Computed values

Calculations on baddeleyite-type HfO2 with r2SCAN yield a F_vib(50 K) of 68 meV per atom, a F_vib(100 K) of 67 meV per atom, a F_vib(200 K) of 59 meV per atom, a F_vib(298 K) of 43 meV per atom, a F_vib(600 K) of -41 meV per atom and a F_vib(1000 K) of -207 meV per atom.

Calculations on monoclinic K2H6TeO10Se [C2/c, no. 15] with r2SCAN yield a F_vib(50 K) of 140 meV per atom, a F_vib(100 K) of 137 meV per atom, a F_vib(200 K) of 127 meV per atom, a F_vib(298 K) of 112 meV per atom, a F_vib(600 K) of 35 meV per atom and a F_vib(1000 K) of -113 meV per atom.

With r2SCAN, we obtain for tetragonal SrTe3O8 [P4_2/m, no. 84] a F_vib(50 K) of 65 meV per atom, a F_vib(100 K) of 63 meV per atom, a F_vib(200 K) of 53 meV per atom, a F_vib(298 K) of 35 meV per atom, a F_vib(600 K) of -55 meV per atom and a F_vib(1000 K) of -230 meV per atom.

With r2SCAN, we obtain for monoclinic Pb2GeSe4O12 [P2_1/c, no. 14] a F_vib(50 K) of 64 meV per atom, a F_vib(100 K) of 61 meV per atom, a F_vib(200 K) of 49 meV per atom, a F_vib(298 K) of 29 meV per atom, a F_vib(600 K) of -70 meV per atom and a F_vib(1000 K) of -255 meV per atom.

Calculations on monoclinic CH3O3PSn [P2_1/c, no. 14] with r2SCAN+rVV10 yield a F_vib(50 K) of 157 meV per atom, a F_vib(100 K) of 155 meV per atom, a F_vib(200 K) of 146 meV per atom, a F_vib(298 K) of 132 meV per atom, a F_vib(600 K) of 63 meV per atom and a F_vib(1000 K) of -72 meV per atom.

With r2SCAN, we obtain for hexagonal Pd5Fe [P-62m, no. 189] a F_vib(50 K) of 26 meV per atom, a F_vib(100 K) of 22 meV per atom, a F_vib(200 K) of 2 meV per atom, a F_vib(298 K) of -31 meV per atom, a F_vib(600 K) of -173 meV per atom and a F_vib(1000 K) of -421 meV per atom.

With r2SCAN+rVV10, we obtain for rhombohedral Bi2CaTe4 [R-3m, no. 166] a F_vib(50 K) of 16 meV per atom, a F_vib(100 K) of 8 meV per atom, a F_vib(200 K) of -24 meV per atom, a F_vib(298 K) of -68 meV per atom, a F_vib(600 K) of -246 meV per atom and a F_vib(1000 K) of -542 meV per atom.

Calculations on tetragonal Ag2Sc [I4/mmm, no. 139] with r2SCAN yield a F_vib(50 K) of 24 meV per atom, a F_vib(100 K) of 19 meV per atom, a F_vib(200 K) of -4 meV per atom, a F_vib(298 K) of -39 meV per atom, a F_vib(600 K) of -189 meV per atom and a F_vib(1000 K) of -448 meV per atom.

Calculations on tetragonal SnGaAgSe4 [I-4, no. 82] with r2SCAN+rVV10 yield a F_vib(50 K) of 24 meV per atom, a F_vib(100 K) of 18 meV per atom, a F_vib(200 K) of -7 meV per atom, a F_vib(298 K) of -44 meV per atom, a F_vib(600 K) of -200 meV per atom and a F_vib(1000 K) of -466 meV per atom.

Calculations on RuSbAs [Pmn21] with r2SCAN yield a F_vib(50 K) of 34 meV per atom, a F_vib(100 K) of 31 meV per atom, a F_vib(200 K) of 15 meV per atom, a F_vib(298 K) of -11 meV per atom, a F_vib(600 K) of -135 meV per atom and a F_vib(1000 K) of -358 meV per atom.

With r2SCAN, we obtain for tetragonal SnHgCuAgS4 [I-4, no. 82] a F_vib(50 K) of 30 meV per atom, a F_vib(100 K) of 24 meV per atom, a F_vib(200 K) of 0.0 meV per atom, a F_vib(298 K) of -34 meV per atom, a F_vib(600 K) of -182 meV per atom and a F_vib(1000 K) of -437 meV per atom.

With r2SCAN, we obtain for rhombohedral IrMgF6 [R-3, no. 148] a F_vib(50 K) of 56 meV per atom, a F_vib(100 K) of 54 meV per atom, a F_vib(200 K) of 43 meV per atom, a F_vib(298 K) of 23 meV per atom, a F_vib(600 K) of -74 meV per atom and a F_vib(1000 K) of -261 meV per atom.

Calculations on kuksite (Pb3Zn3TeO14P2) with r2SCAN yield a F_vib(50 K) of 70 meV per atom, a F_vib(100 K) of 67 meV per atom, a F_vib(200 K) of 54 meV per atom, a F_vib(298 K) of 33 meV per atom, a F_vib(600 K) of -65 meV per atom and a F_vib(1000 K) of -249 meV per atom.

With r2SCAN, we obtain for tetragonal CuO [I4/m, no. 87] a F_vib(50 K) of 59 meV per atom, a F_vib(100 K) of 57 meV per atom, a F_vib(200 K) of 47 meV per atom, a F_vib(298 K) of 30 meV per atom, a F_vib(600 K) of -63 meV per atom and a F_vib(1000 K) of -242 meV per atom.

Calculations on hexagonal Sn3Zr5B [P6_3/mcm, no. 193] with r2SCAN yield a F_vib(50 K) of 34 meV per atom, a F_vib(100 K) of 31 meV per atom, a F_vib(200 K) of 13 meV per atom, a F_vib(298 K) of -15 meV per atom, a F_vib(600 K) of -144 meV per atom and a F_vib(1000 K) of -375 meV per atom.

With r2SCAN+rVV10, we obtain for monoclinic Bi2Ba2O2Se3 [C2/m, no. 12] a F_vib(50 K) of 28 meV per atom, a F_vib(100 K) of 22 meV per atom, a F_vib(200 K) of -3 meV per atom, a F_vib(298 K) of -39 meV per atom, a F_vib(600 K) of -191 meV per atom and a F_vib(1000 K) of -451 meV per atom.